SrPt2Zn3 (space group P6/mmm)
functional: r2SCAN meta-GGA
minimum optical phonon frequency ω_min at the Γ point (imaginary modes negative): 82.78 cm-1